Simulation summary

formula, symmetry, method, result
lead telluride (Pb₂Te₅), C2/m, DFT (PBEsol), unit cell volume 476.5 Å³; number of atoms in the cell 14
Y3Ni4Si4, Immm, DFT (r2SCAN), unit cell volume (Z = 2) 363.4 Å³
europium yttrium selenide (EuY₃Se₄), Pmmm, DFT (r2SCAN), volume of the unit cell (8 atoms) 198.5 Å³
Co₄AgCuNa₂O₈, P1̄, DFT (r2SCAN), volume of the unit cell (Z = 1) 152.4 Å³
lead cadmium selenide (PbCdSe₂), R3m, PET-MAD-S 1.6 (machine-learned potential), unit cell volume (hexagonal axes) 405.0 Å³; number of atoms in the cell 12
Sc₃B₃N, R3̄m, DFT (PBEsol), unit cell volume (hexagonal axes) 473.8 Å³; number of atoms in the cell 42; volume per atom 11.28 Å³
cesium niobium oxide (Cs₃NbO₈), I4̄2m, MACE-MPA-0 (machine-learned potential), unit-cell volume 480.0 Å³; number of formula units Z 2; volume per atom 20.00 Å³
Ru-Ga-Al compound Ru₆Ga₅Al, Cmmm, DFT (r2SCAN), unit cell volume (Z = 2) 322.6 Å³
sodium thallium gallium fluoride (NaTl₂GaF₆), Fm3̄m, DFT (r2SCAN), unit cell volume (Z = 4) 593.6 Å³
germanium nitride, P31c, DFT (PBE), volume of the unit cell (Z = 4) 358.5 Å³
Hf2Ni21B6, Fm-3m, DFT (PBEsol), volume of the unit cell (Z = 4) 1143 Å³
Cd2Mg3ZnO6, Cm, RPBE, conventional cell volume 342.9 Å³; number of formula units Z 2
ZnCd₂MgS₂O₂, Amm2, PBE+D3(BJ), unit cell volume 307.5 Å³; number of atoms in the cell 16
Ca2SnO4, Pbam, DFT-LDA, cell volume 176.7 Å³; number of atoms in the cell 14
BaZrSe3, Pm-3m, PET-MAD-S 1.6 (machine-learned potential), cell volume V (5 atoms) 145.1 Å³
mercury beryllium telluride (HgBe₃Te₄), P6₃mc, r2SCAN+rVV10, volume of the conventional unit cell (16 atoms) 401.9 Å³
CdNaAsO₄, Pnma, DFT (r2SCAN), unit-cell volume 383.3 Å³; number of atoms in the cell 28
AgLaBaSeS₂, Cmcm, r2SCAN+rVV10, unit cell volume 653.5 Å³; number of formula units Z 4
cesium magnesium iron fluoride (CsMgFeF₆), Imma, r2SCAN+U, unit cell volume 555.5 Å³; number of atoms in the cell 36
rubidium copper telluride (RbCuTe₂), P4/nmm, r2SCAN+rVV10, unit cell volume 245.3 Å³; number of atoms in the cell 8
MgNa₂GeS₄, I4̄2m, BLYP+D3, unit-cell volume (Z = 2) 349.0 Å³; volume per atom 21.81 Å³
GeSnC, P3̄m1, r2SCAN+rVV10, unit cell volume (6 atoms) 109.5 Å³; volume per atom 18.25 Å³
In₂GeSe, I4̄2d, hybrid DFT (HSE06), cell volume (16 atoms) 474.9 Å³; volume per atom 29.68 Å³
SnZr₄PN₂, P6̄m2, SevenNet-0 (machine-learned potential), unit cell volume 132.0 Å³; number of formula units Z 1
PdS2, I41/amd, DFT (PBE), unit cell volume 264.4 Å³; number of formula units Z 4
tantalum phosphide, Fm3̄m, MACE-MPA-0 (machine-learned potential), unit cell volume (8 atoms) 118.4 Å³
neodymium gallium borate, R32, r2SCAN+rVV10, cell volume (hexagonal axes) 583.2 Å³; number of atoms in the cell 60
cesium rubidium calcium antimonide (CsRbCa₂Sb₂), P4mm, DFT (PBEsol), cell volume V 244.5 Å³; number of formula units Z 1
gold(I) iodide, C2/m, rev-vdW-DF2, volume of the conventional unit cell 286.6 Å³; number of formula units Z 4; volume per atom 35.83 Å³
titanium ruthenium telluride (TiRuTe), F4̄3m, DFT (PBEsol), conventional cell volume (Z = 4) 224.5 Å³; volume per atom 18.71 Å³
ordered Be₂Hf₀.₂₅Zr₀.₇₅, Fmmm, hybrid DFT (HSE06), volume of the unit cell 644.1 Å³; number of atoms in the cell 48; volume per atom 13.42 Å³
ordered CdAs₁.₂₅P₀.₇₅, P1, DFT (PBEsol), cell volume 306.5 Å³; number of atoms in the cell 12